{"formula": "lithium vanadium chloride (Li3VCl6)", "sg": "C2", "xc": "r²SCAN+U", "magnetization [T]": 0.12}
{"formula": "Sc4Ti2Si3C3", "sg": "C2/c", "xc": "r²SCAN", "(ρλ)_max (worst transport axis) [×10⁻¹⁶ Ω m²]": 100}
{"formula": "Ag-Au-Al compound Ag2Au4Al", "sg": "Cmmm", "xc": "r²SCAN", "Bader volume averaged over Ag sites [Å³]": 17.9, "Bader volume averaged over Au sites [Å³]": 20.0, "Bader volume averaged over Al sites [Å³]": 5.9}
{"formula": "Ba4Ta2O9", "sg": "C2/c", "xc": "r²SCAN", "Bader volume averaged over Ba sites [Å³]": 24.1, "Bader volume averaged over Ta sites [Å³]": 9.3, "Bader volume averaged over O sites [Å³]": 14.9}
{"formula": "tetragonal PbTiO3 (100)/KGa3 (110) junction", "xc": "r²SCAN+rVV10 with HSE06 band edges", "valence band step from KGa3 to PbTiO3 [eV]": -2.54, "conduction band step from KGa3 to PbTiO3 [eV]": -0.21}
{"formula": "V-Mo compound V5Mo4", "sg": "I4/mmm", "xc": "r²SCAN", "mean atomic volume [Å³/atom]": 14.2}
{"formula": "copper tantalum fluoride (CuTa2F12)", "sg": "P-1", "xc": "r²SCAN+U+rVV10", "Cu-site μ_spin magnitude (incl. SOC) [μ_B]": 0.83, "total spin moment (SOC included) [μB per formula unit]": 1.00}
{"formula": "Si0.33H0.26N0.23C0.18 glass (mass density 2.713 g cm⁻³)", "xc": "r²SCAN+rVV10", "remark": "a learned potential made the glass", "tensile modulus [GPa]": 211, "average bond length d_avg [angstrom]": 1.808, "ΔE_form [eV/atom]": -0.375, "pressure (−Tr(σ)/3) [GPa]": 5.1}
{"formula": "strontium lead selenide (Sr2PbSe3)", "sg": "P-3m1", "xc": "r²SCAN", "softest optical mode frequency at q = 0 (negative if unstable) [1/cm]": 42.29, "lattice thermal conductivity (κxx + κyy + κzz)/3 at room temperature [W m⁻¹ K⁻¹]": 1.659, "lattice thermal conductivity perpendicular to the c axis at room temperature [W m⁻¹ K⁻¹]": 1.727, "lattice thermal conductivity κL along c at room temperature [W m⁻¹ K⁻¹]": 1.523, "directionally averaged lattice thermal conductivity at room temperature without isotope scattering [W m⁻¹ K⁻¹]": 1.671}
{"formula": "sodium thallium barium oxide (NaTlBaO3)", "sg": "C2/c", "xc": "r²SCAN", "B0 [GPa]": 76}
{"formula": "perovskite DyCrO3", "case": "at T = 600 K", "xc": "r²SCAN+U", "median phonon MFP for thermal transport [nm]": 38, "thermal-conductivity-weighted median phonon group velocity [km s⁻¹]": 3.1, "median phonon scattering time for heat-carrying modes [ps]": 11}
{"formula": "hcp Al", "sg": "P63/mmc", "case": "(0001) surface, ending in Al over Al", "xc": "r²SCAN", "direction-averaged surface stress (tensile positive) [N/m]": 1.7}